DFT results

GFN1-xTB (tight binding) gives ordered BeSe₀.₂₅Te₀.₇₅ (P-4m2) (at 2 GPa) (remark: without LO-TO splitting) an ω_max(Γ) of 684 cm-1.

DFT (PBEsol) predicts that SnZnS₂ (P-3m1) (remark: without LO-TO splitting) has an ω_max(Γ) of 248 cm-1.

DFT (PBEsol) gives Ta2FeCoNi4 (Cmmm) (remark: without LO-TO splitting) an ω_max(Γ) of 270 cm-1.

DFT (r2SCAN) predicts that LaCuW₂O₈ (P-1) (remark: without LO-TO splitting) has an ω_max(Γ) of 925 cm-1.

DFT (r2SCAN) gives Au5Al (Cmmm) (remark: without LO-TO splitting) an ω_max(Γ) of 187 cm-1.

DFT (PBEsol) gives WGeSi (P4/mmm) (remark: without LO-TO splitting) an ω_max(Γ) of 423 cm-1.

DFT (r2SCAN) predicts that Nb₅Mo₃ (P4/mmm) (+1% biaxial strain in the (100) plane) (remark: without LO-TO splitting) has an ω_max(Γ) of 245 cm-1.

DFT (r2SCAN) predicts that TaCrP (Pnma) (remark: without LO-TO splitting) has an ω_max(Γ) of 424 cm-1.

r2SCAN+rVV10 predicts that SrSb₂F₁₂ (P-1) (remark: without LO-TO splitting) has an ω_max(Γ) of 714 cm-1.

r2SCAN+rVV10 predicts that Ba₄BiSbO (I4mm) (remark: without LO-TO splitting) has an ω_max(Γ) of 229 cm-1.

DFT (r2SCAN) gives K₃PdHS₂O₆Cl₂ (Cmc2₁) (remark: has imaginary modes; without LO-TO splitting) an ω_max(Γ) of 1573 cm-1.

DFT (r2SCAN) gives BaAl₄S₇ (Pmn2₁) (remark: without LO-TO splitting) an ω_max(Γ) of 554 cm-1.